Mg3MnTe4 (P-4m2, No. 115)
functional: r2SCAN+rVV10 shifted to the HSE06 gap
long-wavelength limit of the optical refractive index n∞: 2.28
high-frequency relative permittivity: 5.19
optical constant n at 589 nm: 2.41
Δn (long-wavelength limit): 0.017
birefringence value (Δn) at λ = 589 nm: 0.028
constringence: 13

CoF6NiSr (P-31c, No. 163)
functional: r2SCAN+U shifted to the HSE06 gap
long-wavelength limit of the optical refractive index n∞: 1.48
high-frequency relative permittivity: 2.18
optical constant n at 589 nm: 1.48
Δn (long-wavelength limit): 0.012
birefringence value (Δn) at λ = 589 nm: 0.013
constringence: 81

BiMnSn2Te5 (P2_1, No. 4)
functional: r2SCAN+rVV10 shifted to the HSE06 gap
long-wavelength limit of the optical refractive index n∞: 5.15
high-frequency relative permittivity: 26.5
optical constant n at 589 nm: 4.37
Δn (long-wavelength limit): 0.830
birefringence value (Δn) at λ = 589 nm: 0.716
photon energy hν at the 1 per micron onset of direct absorption: 0.46 eV

Na3CmCl6 (R3)
functional: r2SCAN+rVV10 shifted to the HSE06 gap
long-wavelength limit of the optical refractive index n∞: 1.63
high-frequency relative permittivity: 2.67
optical constant n at 589 nm: 1.65
Δn (long-wavelength limit): 0.004
birefringence value (Δn) at λ = 589 nm: 0.004
constringence: 50

AsMnRb (P4/nmm, No. 129)
functional: r2SCAN+rVV10 shifted to the HSE06 gap
long-wavelength limit of the optical refractive index n∞: 2.72
high-frequency relative permittivity: 7.37
optical constant n at 589 nm: 3.29
Δn (long-wavelength limit): 0.218
birefringence value (Δn) at λ = 589 nm: 0.391
photon energy hν at the 1 per micron onset of direct absorption: 1.78 eV

O6Sr2TaTi (P-1, No. 2)
functional: r2SCAN+U shifted to the HSE06 gap
long-wavelength limit of the optical refractive index n∞: 2.18
high-frequency relative permittivity: 4.77
optical constant n at 589 nm: 2.32
Δn (long-wavelength limit): 0.113
birefringence value (Δn) at λ = 589 nm: 0.224
photon energy hν at the 1 per micron onset of direct absorption: 1.81 eV

Br8MnPb2Sr (P2/m, No. 10)
functional: r2SCAN+U+rVV10 shifted to the HSE06 gap
long-wavelength limit of the optical refractive index n∞: 2.04
high-frequency relative permittivity: 4.16
optical constant n at 589 nm: 2.12
Δn (long-wavelength limit): 0.019
birefringence value (Δn) at λ = 589 nm: 0.017
constringence: 17

C12H16N6O2 (C2/c, No. 15)
functional: r2SCAN+rVV10 shifted to the HSE06 gap
long-wavelength limit of the optical refractive index n∞: 1.75
high-frequency relative permittivity: 3.06
optical constant n at 589 nm: 1.81
Δn (long-wavelength limit): 0.433
birefringence value (Δn) at λ = 589 nm: 0.521
constringence: 16

EuMnO3Rb (Cmcm, No. 63)
functional: r2SCAN+U shifted to the HSE06 gap
long-wavelength limit of the optical refractive index n∞: 2.09
high-frequency relative permittivity: 4.35
Δn (long-wavelength limit): 0.598
birefringence value (Δn) at λ = 589 nm: 1.676
photon energy hν at the 1 per micron onset of direct absorption: 1.74 eV
computed energy difference ΔE (absorption onset minus band gap): 0.00 eV

BiO6WY (P-31c, No. 163)
functional: r2SCAN shifted to the HSE06 gap + spin-orbit coupling
long-wavelength limit of the optical refractive index n∞: 2.37
high-frequency relative permittivity: 5.63
optical constant n at 589 nm: 2.52
Δn (long-wavelength limit): 0.060
birefringence value (Δn) at λ = 589 nm: 0.047
photon energy hν at the 1 per micron onset of direct absorption: 3.04 eV

Br6LiReTl (P-31c, No. 163)
functional: r2SCAN+rVV10 shifted to the HSE06 gap
long-wavelength limit of the optical refractive index n∞: 2.11
high-frequency relative permittivity: 4.47
optical constant n at 589 nm: 2.27
Δn (long-wavelength limit): 0.038
birefringence value (Δn) at λ = 589 nm: 0.061
photon energy hν at the 1 per micron onset of direct absorption: 2.58 eV

Ba2F11V2 (P3_2, No. 145)
functional: r2SCAN+U shifted to the HSE06 gap
long-wavelength limit of the optical refractive index n∞: 1.53
high-frequency relative permittivity: 2.36
optical constant n at 589 nm: 1.41
Δn (long-wavelength limit): 0.005
birefringence value (Δn) at λ = 589 nm: 0.150
photon energy hν at the 1 per micron onset of direct absorption: 1.91 eV

C11H5F4NO (P-1, No. 2)
functional: r2SCAN+rVV10 shifted to the HSE06 gap
long-wavelength limit of the optical refractive index n∞: 1.85
high-frequency relative permittivity: 3.44
optical constant n at 589 nm: 1.94
Δn (long-wavelength limit): 0.662
birefringence value (Δn) at λ = 589 nm: 0.791
constringence: 12

Bi10Mo3O24 (C2)
functional: r2SCAN shifted to the HSE06 gap
long-wavelength limit of the optical refractive index n∞: 2.26
high-frequency relative permittivity: 5.12
optical constant n at 589 nm: 2.35
Δn (long-wavelength limit): 0.026
birefringence value (Δn) at λ = 589 nm: 0.026
constringence: 20

Ba3Nb2S9 (P2_1/c, No. 14)
functional: r2SCAN+rVV10 shifted to the HSE06 gap
long-wavelength limit of the optical refractive index n∞: 2.66
high-frequency relative permittivity: 7.05
optical constant n at 589 nm: 3.02
Δn (long-wavelength limit): 0.161
birefringence value (Δn) at λ = 589 nm: 0.236
photon energy hν at the 1 per micron onset of direct absorption: 2.39 eV

Ba3MgTaNbO9 (P3m1)
functional: r2SCAN shifted to the HSE06 gap
long-wavelength limit of the optical refractive index n∞: 2.07
high-frequency relative permittivity: 4.27
optical constant n at 589 nm: 2.11
Δn (long-wavelength limit): 0.021
birefringence value (Δn) at λ = 589 nm: 0.023
constringence: 32